Calculated properties

crystal	space group	functional	electron eff. mass (ab plane) [m₀]	me*[001] [m₀]
RbHg2UCl6	P-3m1	r²SCAN+rVV10	20	32